| compound | space group | theory | formation energy [eV/atom] |
|---|---|---|---|
| Mg3Au2Zn | P4/mmm | r2SCAN | -0.4 |
| NiTeSe5 | P21/m | r2SCAN+rVV10 | -0.1 |